HSE06 hybrid DFT predicts that P on O's site in amorphous HfAl2O5 (mean over sites) (remark: this method missed its lab check; a learned potential made the glass) has an E_vert(0→+1) referenced to the valence band maximum of 0.86 eV, a vertical trap depth below the conduction band edge for q = 0 → +1 of 4.87 eV, an E_vert(0→-1) referenced to the valence band maximum of 4.02 eV, a vertical trap depth below the conduction band edge for q = 0 → -1 of 1.71 eV, an E_vert(-1→0) referenced to the valence band maximum of 1.61 eV and a vertical trap depth below the conduction band edge for q = -1 → 0 of 4.12 eV.